First-principles data

r2SCAN run on Eu2Co12P7 [P-6] finished: log moment slope with log volume = 0.46, hydrostatic bulk modulus = 182 GPa
r2SCAN run on BaPbSn2O6 [Amm2], -0.5% biaxial strain in the (001) plane finished: volume = 13.9 Å³ per atom
r2SCAN run on Y3Mg3PdCu2 [P-62m] finished: electrons per atom (filled shells, Y 4d) = 2.3, band centre from the Fermi level (filled shells, Y 4d) = -1.71 eV, electrons per atom (filled shells, Pd 4d) = 9.6, band centre from the Fermi level (filled shells, Pd 4d) = -3.38 eV, electrons per atom (filled shells, Cu 3d) = 9.7, band centre from the Fermi level (filled shells, Cu 3d) = -3.19 eV
r2SCAN+rVV10 with HSE06 band edges run on Fm-3m PbTe(100) on R-3m YOF(0001) finished: valence offset (film less substrate) = 2.92 eV
HSE06 run on kremersite ((NH4)2FeCl5·H2O) finished: sizes of the largest moments within atomic spheres (Fe) = 4.00 μB, sizes of the largest moments within atomic spheres (Cl) = 0.14 μB; vs observed: (NH4)2FeCl5(H2O) (P21/c): ordered moment 3.8 μB (single crystal, for Fe, 2 K, incommensurate cycloidal structure, zero field, neutron diffraction)
r2SCAN run on LiGaCl3 [Pnma] finished: elastic constant (C11) = 38.0 GPa, elastic constant (C12) = 12.6 GPa, elastic constant (C13) = 12.9 GPa, elastic constant (C22) = 32.6 GPa, elastic constant (C23) = 13.0 GPa, elastic constant (C33) = 39.8 GPa
r2SCAN run on BaIr4Ge6 [Fmm2] finished: reflectance (450 nm) = 48 %, reflectance (550 nm) = 47 %, reflectance (633 nm) = 47 %, reflectance (650 nm) = 46 %
r2SCAN run on La3BS6 [Cmc2_1], at 600 K finished: cubic forces at classical thermal displacements percent of harmonic = 26, four phonon percent of heat carrying phonons scattering = 12, tunnelling percent of conductivity = 20
r2SCAN run on zinc-blende BN, zirconium hopping between interstitial positions, q = +2 (remark: this method missed its lab check) finished: migration barrier (in all three dimensions) = 3.68 eV
PBEsol+DMFT run on full-Heusler Co2FeAl, -3% biaxial strain in the (001) plane finished: largest lasting moment of a d shell in the paramagnet = 2.475 μB, largest instantaneous moment of a d shell = 2.709 μB
r2SCAN run on Ba4MgSi2N6 [Fddd] finished: energy above hull = 0.0 meV/atom, cohesive energy = 4.84 eV/atom, density = 5.18 g/cm³
r2SCAN run on Sr3Zn2Ga2 [C2/m] finished: nearest neighbours (Ga–Ga) = 2.58 Å, nearest neighbours (Zn–Ga) = 2.60 Å, nearest neighbours (Sr–Zn) = 3.24 Å, nearest neighbours (Sr–Ga) = 3.26 Å